First-principles data

hexagonal La5Bi3 (space group P63/mcm) by GGA-PBE → unit cell volume (16 atoms) 553.8 Å³
trigonal FeTiS2 (space group P-3m1) by r2SCAN+rVV10 → unit cell volume (Z = 1) 59.24 Å³
tetragonal Mg5Pd4Ni (space group P4/mmm) by GGA-PBEsol → unit cell volume (Z = 1) 151.3 Å³
rhombohedral ordered Ge0.25Si0.75 (space group R3) by PET-OMAD-S (machine-learned potential) → unit cell volume (hexagonal axes, 36 atoms) 741.4 Å³
orthorhombic MnPtCo4 (space group Cmmm) by PET-OMat-S (machine-learned potential) → unit cell volume (Z = 2) 145.0 Å³
orthorhombic MgScAlSe4 (space group Imma) by r²SCAN → unit cell volume (Z = 4) 651.8 Å³, volume per atom 23.28 Å³
BaPbO3 (space group Imma) by AM05 → unit cell volume (20 atoms) 325.9 Å³
LuRh2Ni (space group P4/mmm) by r²SCAN → unit cell volume (Z = 1) 60.23 Å³
CsNaAu (space group Cmcm) by r²SCAN → unit cell volume 571.1 Å³, number of atoms in the cell 12
VO (space group Pmmn) by r2SCANh → unit cell volume 39.28 Å³, number of formula units Z 2, volume per atom 9.820 Å³
Hf2SSeTe2 (space group P3m1) by r2SCAN+rVV10 → unit cell volume 163.7 Å³, number of formula units Z 1
Zn6Cd2SeTe7 (space group Pmm2) by r²SCAN → unit cell volume (16 atoms) 470.9 Å³, volume per atom 29.43 Å³
cubic NiPd2In (space group F-43m) by GGA-PBE → unit cell volume 250.2 Å³, number of formula units Z 4
orthorhombic Hf2ZrAl (space group Pmm2) by DFT-LDA → unit cell volume 78.82 Å³, number of formula units Z 1, volume per atom 19.70 Å³
BeZnHgSe3 (space group Cm) by GGA-PBEsol → unit cell volume 266.3 Å³, number of formula units Z 2
tetragonal IrPtPd4Au2 (space group I4/mmm) by HSE → unit cell volume (16 atoms) 246.3 Å³
rhombohedral Rb2AuCl (space group R-3m) by r²SCAN → unit cell volume (hexagonal axes) 468.4 Å³, number of atoms in the cell 12, volume per atom 39.03 Å³
orthorhombic Mg3Ge2O7 (space group Cmc21) by GGA-PBEsol → unit cell volume 459.0 Å³, number of formula units Z 4
triclinic GdAg7CdSn3Te4Se8 (space group P1) by r²SCAN → unit cell volume (24 atoms) 707.3 Å³
orthorhombic Sc2SbBi (space group Pbcm) by GGA-PBEsol → unit cell volume (Z = 4) 413.7 Å³
alpha-alane (aluminum hydride) by WC → unit cell volume (hexagonal axes, Z = 6) 192.6 Å³
Pt2Si (space group I4/mmm) by PET-OMat-S (machine-learned potential) → unit cell volume 94.46 Å³, number of atoms in the cell 6
orthorhombic Cd4SSe3 (space group Amm2) by r²SCAN → unit cell volume 449.2 Å³, number of formula units Z 2
hexagonal ScRhGe (space group P-62m) by r2SCAN+SOC → unit cell volume (9 atoms) 147.6 Å³
LaSb2FeO6 (space group R3) by PET-OMat-S (machine-learned potential) (remark: doubtful: it relaxed to a cell whose proportions differ from the given one's by over 8%) → unit cell volume (hexagonal axes, 30 atoms) 527.3 Å³, volume per atom 17.58 Å³
rhombohedral Ti2V3Ni (space group R-3m) by vdW-DF2 → unit cell volume (hexagonal axes, 18 atoms) 269.7 Å³
Ca2CuIn (space group Fmmm) by r²SCAN → unit cell volume 3308 Å³, number of formula units Z 32
rhombohedral LiYPCl (space group R3m) by PBE+D3(BJ) → unit cell volume (hexagonal axes) 254.8 Å³, number of formula units Z 3, volume per atom 21.24 Å³
Sr2AuIn (space group Amm2) by MACE-MPA-0 (machine-learned potential) → unit cell volume 264.6 Å³, number of formula units Z 2
monoclinic Cu2NiTe3 (space group P21/m) by r2SCAN+rVV10 → unit cell volume 257.8 Å³, number of atoms in the cell 12, volume per atom 21.48 Å³
VSiTe (space group P4/nmm) by r2SCAN+rVV10 → unit cell volume 115.4 Å³, number of formula units Z 2, volume per atom 19.23 Å³
B-Ta2O5 (space group C2/c) by r²SCAN → unit cell volume 335.3 Å³, number of atoms in the cell 28